When tetragonal Sc2MgIr2Sb2 in I-42d is calculated with r2SCAN, the unit cell volume (28 atoms) is 532.0 Å³ and the volume per atom is 19.00 Å³.
We ran PBEsol on Rb2SeCl4IBr in I4mm and found that its unit cell volume is 552.8 Å³, its number of atoms in the cell is 18 and its volume per atom is 30.71 Å³.
When Na2H(OH) in R3m is calculated with r2SCAN, the unit cell volume (hexagonal axes) is 218.2 Å³, the number of atoms in the cell is 15 and the volume per atom is 14.55 Å³.
We ran OFR2 on hexagonal YZr2B6 in P6/mmm and found that its unit cell volume (Z = 1) is 97.02 Å³.
We ran PBE on cubic LiHfIrGe in F-43m and found that its unit cell volume (16 atoms) is 245.4 Å³.
We ran PBEsol on hexagonal Ta4C2PS in P-6m2 and found that its unit cell volume is 106.1 Å³ and its number of atoms in the cell is 8.
When tetragonal yttrium nickel borocarbide in I4/mmm is calculated with vdW-DF-cx, the unit cell volume is 127.9 Å³, the number of atoms in the cell is 12 and the volume per atom is 10.66 Å³.
When orthorhombic Ti2HfCN2 in Imm2 is calculated with PET-MAD-S 1.6 (machine-learned potential), the unit cell volume (12 atoms) is 126.6 Å³.
When orthorhombic ordered Sr0.5Ca0.5AuAs in Pmma is calculated with r2SCAN, the unit cell volume (12 atoms) is 283.4 Å³.
When Pt5SbTe3Se in R3m is calculated with r2SCAN, the unit cell volume (hexagonal axes, Z = 3) is 676.2 Å³.
We ran HSE06 on trigonal BaSn4O9 in P321 and found that its unit cell volume is 676.2 Å³, its number of atoms in the cell is 42 and its volume per atom is 16.10 Å³.
We ran BEEF-vdW on tetragonal BaNiSnGe2 in I4mm and found that its unit cell volume is 230.4 Å³ and its number of formula units Z is 2.
We ran r2SCAN+U on MnNb2O6 in C2/m and found that its unit cell volume is 229.3 Å³ and its number of atoms in the cell is 18.
We ran r2SCAN on tetragonal K2TaNbO6 in P4mm and found that its unit cell volume is 128.5 Å³ and its number of formula units Z is 1.
We ran r2SCAN on Na2PuGeS4 in P2/m and found that its unit cell volume (8 atoms) is 177.8 Å³.
We ran PBE on LuTaP2Cl2 in R-3m and found that its unit cell volume (hexagonal axes) is 387.4 Å³, its number of atoms in the cell is 18 and its volume per atom is 21.52 Å³.
We ran PBEsol on monoclinic Mg2Zn2S2SeTe in Pm and found that its unit cell volume is 191.2 Å³ and its number of formula units Z is 1.
When Cs2IBr3 in Cm is calculated with PET-OMAD-S (machine-learned potential), the unit cell volume (12 atoms) is 558.8 Å³.
When rhombohedral Ti2PSe2 in R-3m is calculated with r2SCAN, the unit cell volume (hexagonal axes, Z = 3) is 297.1 Å³ and the volume per atom is 19.81 Å³.
When triclinic LiGeSeS in P-1 is calculated with HSE06, the unit cell volume is 543.4 Å³ and the number of atoms in the cell is 24.
When AgAu5In2 in C2 is calculated with PBEsol, the unit cell volume is 571.1 Å³ and the number of atoms in the cell is 32.
We ran r2SCAN on LuAu4Sn in P6/mmm and found that its unit cell volume is 121.2 Å³, its number of formula units Z is 1 and its volume per atom is 20.20 Å³.
We ran HSE06 on infinite-layer LaNiO2 and found that its unit cell volume is 52.61 Å³ and its number of formula units Z is 1.
We ran PET-OMat-S (machine-learned potential) on monoclinic Ga2Sc3N5 in C2/m and found that its unit cell volume is 218.8 Å³ and its number of formula units Z is 2.
We ran PBE on Dy2NiB6 in P4/mbm and found that its unit cell volume (Z = 2) is 192.4 Å³ and its volume per atom is 10.69 Å³.
We ran LDA on orthorhombic MgCdHgS3 in Imm2 (remark: doubtful: the cell isn't fully relaxed) and found that its unit cell volume is 285.8 Å³ and its number of formula units Z is 2.
We ran r2SCAN on monoclinic ordered Ga1.5Al0.5O3 in P21/m and found that its unit cell volume (20 atoms) is 203.4 Å³ and its volume per atom is 10.17 Å³.
When SnI2 in P-3m1 is calculated with SevenNet-l3i5+D3(BJ) (machine-learned potential), the unit cell volume (Z = 1) is 120.6 Å³ and the volume per atom is 40.19 Å³.
We ran PBEsol on W6CoPtNi4 in Amm2 and found that its unit cell volume is 319.0 Å³ and its number of atoms in the cell is 24.
We ran PBEsol on NbIr3 in P63/mmc and found that its unit cell volume is 116.9 Å³, its number of atoms in the cell is 8 and its volume per atom is 14.62 Å³.
We ran r2SCAN on monoclinic Ga4Al3InAs6P2 in Cm and found that its unit cell volume is 730.2 Å³, its number of formula units Z is 2 and its volume per atom is 22.82 Å³.
When Tl2O3 in R-3c is calculated with SevenNet-0 (machine-learned potential), the unit cell volume (hexagonal axes, Z = 6) is 452.0 Å³.